First-principles data

1. intermetallic YAgZn₁₇ (R3m, rhombohedral): r2SCAN V/N 15.4 Å3/atom